Calculated properties

ZrPtSb (Pnma)
functional: r2SCAN meta-GGA
remark: doubtful: it relaxed to a cell whose proportions differ from the given one's by over 8%
unit cell volume: 241.7 Å³
number of formula units Z: 4

WIrO4 (Cmmm)
functional: DFT (PBE)
unit cell volume (Z = 2): 136.0 Å³

Ag2IrMg8 (C2/m)
functional: r2SCAN meta-GGA
unit cell volume: 424.6 Å³
number of formula units Z: 2
volume per atom: 19.30 Å³

In3K2 (I4/mmm)
functional: r2SCAN+D3(BJ)-ATM
unit cell volume: 701.8 Å³
number of atoms in the cell: 20